Simulation summary

| crystal | symmetry | case | observed | method | remark | result |
|---|---|---|---|---|---|---|
| Tl2MnGaSe4 | I-4 | - | - | r2SCAN+rVV10 | - | volume 26.6 Å³ per atom |
| Ba2SrMoO6 | I4/m | electron carriers | - | r2SCAN+SOC | - | Seebeck coefficient at 600 K (doping 1e+18 per cm³) -672 μV/K; Seebeck coefficient at 600 K (doping 1e+19 per cm³) -474 μV/K; Seebeck coefficient at 600 K (doping 1e+20 per cm³) -281 μV/K; Seebeck coefficient at 600 K (doping 1e+21 per cm³) -118 μV/K |
| V6Sn2O | P-3m1 | - | - | PBEsol | - | bulk modulus 173 GPa |
| Cs2PbGe2Te4 | C2/m | - | - | r2SCAN | - | volume 38.0 Å³ per atom |
| TlMnNpSe3 | P21/m | - | - | HSE06 | - | computed band gap 1.51 eV |
| W2(PO4)3 | R-3 | - | - | r2SCAN+U | - | mean electron effective mass 9.90 electron masses |
| Sc2SiSe | R-3m | +3% uniaxial strain along [11-20], other dimensions held | - | r2SCAN | - | density of states within about 0.2 eV of the Fermi level 0.170 states/eV per atom; mean Fermi velocity 5.342 10⁵ m/s; energy relative to the unstrained cell 7.271 meV/atom; uniaxial stress, positive in tension 3.818 GPa |
| Mn3PSe8 | R-3m | at 600 K | - | r2SCAN+rVV10 | - | median speed (heat carriers along the worst direction) 1.3 km/s; median lifetime (heat carriers along the worst direction) 30 ps |
| osmium sesquisilicide (Os2Si3) | Pbcn | In_Si defect, site 8d at 0.13 0.4 0.4 | - | HSE06 | - | transition level above valence band (0/-1) 0.00 eV; transition level below conduction band (0/-1) 1.42 eV |
| C15H18BrNO3 | P21 | - | - | r2SCAN+rVV10 shifted to the HSE06 gap | - | onset of direct absorption at 1 per μm 3.87 eV; computed onset above band gap 0.04 eV; onset of direct absorption at 10 per μm 5.30 eV; direct absorption at 589 nm 0.00 per μm; efficiency of an ideal solar cell 0.5 μm thick by direct absorption 0.1 % |
| AgMo2SbO8 | I-4 | - | - | r2SCAN+SOC | - | valence spin splitting 100 meV; conduction spin splitting 42 meV |
| (1 0 3)-oriented TmB12C2 surface | Immm | - | - | r2SCAN | - | work function 5.13 eV |
| HfTaGa | Ima2 | - | - | r2SCAN | - | electrons per atom (filled shells, Ga 4p) 2.5; band centre from the Fermi level (filled shells, Ga 4p) -2.93 eV |
| SrTe2F10 | C2/c | - | - | r2SCAN+rVV10 | - | gap slope with pressure -63.5 meV/GPa; computed gap slope with log volume 2.37 eV; computed least direct gap slope with log volume 2.24 eV; hydrostatic bulk modulus 37.3 GPa |
| TiNiAuZn | F-43m | - | - | r2SCAN | - | states at the Fermi level per eV per atom of its element (Ti 3d) 1.52; states at the Fermi level per eV per atom of its element (Ni 3d) 0.80; states at the Fermi level per eV per atom of its element (Au 5d) 0.16; states at the Fermi level per eV per atom of its element (Zn 3d) 0.009 |
| LaY7O12 | C2/c | - | - | r2SCAN | - | mean phonon frequency (La) 143 cm-1; mean phonon frequency (Y) 197 cm-1; mean phonon frequency (O) 391 cm-1 |
| MgCrO4 | Cmcm | O vacancy, site 8f at 0 0.25 0.04, in equilibrium with the phases into which the crystal would decompose | - | r2SCAN with HSE06 band edges | further charges may be stable | formation energy with Fermi level at valence band top (charge +2) -1.63 eV; formation energy with Fermi level at valence band top (charge +1) 0.07 eV |
| FrK2I2Br | Cm | on the lattice of FrRb2I2Br | - | r2SCAN | - | mean distance to the nearest neighbour 3.613 Å; mean distance from the K site to its 6 nearest neighbours 3.608 Å |
| SrCa(CO3)2 | Pmc21 | Cl on O's site, site 2b at 0.5 0.15 0.88 | - | r2SCAN with HSE06 band edges | further charges may be stable | transition level above valence band (+1/0) 3.70 eV; transition level below conduction band (+1/0) 3.08 eV; transition level above valence band (0/-1) 3.77 eV; transition level below conduction band (0/-1) 3.01 eV |
| TaSb3S8 | R-3m | - | - | r2SCAN+rVV10 | - | mean Bader basin volume (Ta) 12.3 Å³; mean Bader basin volume (Sb) 17.4 Å³; mean Bader basin volume (S) 27.3 Å³ |
| quartz-structured SiO2(0001) covered by Ag(111) | - | - | Ag on SiO2 (amorphous): Schottky barrier for electrons 4.2 eV (film, relative to Al barrier taken as 3.2 eV, MOS C-V flatband voltage) | r2SCAN+rVV10 with HSE06 band edges | - | electron barrier 2.24 eV |
| K3NpPu3Se8 | R-3m | - | - | r2SCAN+rVV10 | - | hole mass (in the ab plane) 1.2 m_e |
| KBi2CuS4 | Cmc21 | - | - | HSE06 | - | computed least direct gap 1.50 eV; computed band gap with spin-orbit coupling 0.77 eV; computed least direct gap with spin-orbit coupling 0.77 eV |
| P21/c Ba3As14(011) covered by R-3m Bi2Se3(0001) | - | - | - | r2SCAN+rVV10 | - | work of separation 0.18 J/m²; shortest distance across 3.02 Å |